Simulation summary

Cs$_{4}$BiNbBr$_{12}$ in R$\bar{3}$m by PET-OMat-S (machine-learned potential) => cell volume V (hexagonal axes) 2264 Å³, number of formula units Z 3, volume per atom 41.93 Å³
Li2CdSiS4 in I-4 by PET-OMat-S (machine-learned potential) => unit-cell volume (16 atoms) 340.2 Å³
In8ZrRu(BO3)10 in P1 by r²SCAN => volume of the unit cell (50 atoms) 521.0 Å³
LiNiCuSn in F-43m by r²SCAN => volume of the conventional unit cell (16 atoms) 220.3 Å³, volume per atom 13.77 Å³
Si$_{2}$Te$_{5}$ in C2/m by PET-MAD-S 1.6 (machine-learned potential) => unit cell volume (Z = 2) 451.5 Å³
CsLuS$_{2}$ in P6$_{3}$/mmc by r2SCAN+rVV10 => conventional cell volume (8 atoms) 217.9 Å³
B2 TiRu in Pm$\bar{3}$m by WC => unit cell volume (Z = 1) 28.38 Å³
NiO$_{2}$ in P6$_{3}$mc by rVV10 (remark: doubtful: it relaxed to a cell whose proportions differ from the given one's by over 8%) => volume of the unit cell (6 atoms) 60.23 Å³, volume per atom 10.04 Å³
V$_{4}$AuC$_{2}$P in P$\bar{6}$m2 by r2SCAN+SOC => volume of the unit cell 93.64 Å³, number of formula units Z 1
Ba$_{2}$NBr in R$\bar{3}$m by GGA-PBEsol => unit cell volume (hexagonal axes, 12 atoms) 341.1 Å³, volume per atom 28.43 Å³
W$_{3}$Ag$_{2}$Ni in P4/mmm by HSE03 => conventional cell volume (Z = 1) 90.78 Å³
Cs$_{2}$MnF$_{2}$Br$_{4}$ in I4/mmm by r²SCAN => unit-cell volume 575.8 Å³, number of formula units Z 2
MgTaNi$_{2}$ in P4/mmm by SevenNet-l3i5 (machine-learned potential) => conventional cell volume 59.64 Å³, number of formula units Z 1
LiBaLuTeO$_{6}$ in F$\bar{4}$3m by r²SCAN => unit cell volume 486.9 Å³, number of atoms in the cell 40
cubic Hf$_{3}$N$_{4}$ by r²SCAN => cell volume V (Z = 4) 301.8 Å³
MgLa$_{2}$SnO$_{6}$ in R$\bar{3}$ by HSE => volume of the unit cell (hexagonal axes) 385.1 Å³, number of formula units Z 3
Rh$_{2}$Al$_{3}$ in P$\bar{3}$m1 by SOGGA11 => unit cell volume 77.39 Å³, number of atoms in the cell 5
HfZr$_{4}$S$_{3}$Se$_{7}$ in P3m1 by r2SCAN+D3(BJ) => cell volume V (15 atoms) 369.1 Å³
ScBN$_{2}$ in P3m1 by PET-OMat-S (machine-learned potential) => unit-cell volume 41.37 Å³, number of formula units Z 1, volume per atom 10.34 Å³
inverse Heusler Mn$_{2}$CoSi by GGA-PBEsol => volume of the unit cell (16 atoms) 170.8 Å³, volume per atom 10.67 Å³
CdZn$_{4}$S$_{4}$Se in R3m by Stillinger-Weber (force field) => conventional cell volume (hexagonal axes) 637.4 Å³, number of formula units Z 3, volume per atom 21.25 Å³
La3Zn2Ge in P4/mmm by r²SCAN => unit cell volume 159.1 Å³, number of atoms in the cell 6
Pb$_{4}$ZnS$_{5}$ in I$\bar{4}$m2 by GGA-PBEsol => volume of the conventional unit cell 614.0 Å³, number of formula units Z 2, volume per atom 30.70 Å³
CsCl-type RuHf by GGA-PBEsol => unit cell volume 32.86 Å³, number of atoms in the cell 2
ZrGeO$_{4}$ in Pmmm by SevenNet-0 (machine-learned potential) => volume of the conventional unit cell 140.5 Å³, number of formula units Z 2
Be$_{2}$CuInS$_{4}$ in I$\bar{4}$2m by r2SCAN+D4 => unit cell volume 278.8 Å³, number of formula units Z 2
HfVAl$_{5}$Si in Pmm2 by GGA-PBE => cell volume V (Z = 1) 124.5 Å³
Ti$_{2}$PdN in R3m by OFR2 => unit cell volume (hexagonal axes, 12 atoms) 150.2 Å³, volume per atom 12.52 Å³
ScInAl$_{2}$N$_{4}$ in I$\bar{4}$ by optB88-vdW => unit cell volume 203.1 Å³, number of atoms in the cell 16
Hf7SnO15 in P21 by r²SCAN => volume of the unit cell 557.1 Å³, number of atoms in the cell 46, volume per atom 12.11 Å³
Hf4Ta4TeSe3 in I4mm by HSE06+D3(BJ) => unit cell volume 462.4 Å³, number of formula units Z 2
SiSe$_{2}$ in P6$_{2}$22 by CHGNet 0.3.0 (machine-learned potential) => volume of the unit cell 315.6 Å³, number of atoms in the cell 9, volume per atom 35.06 Å³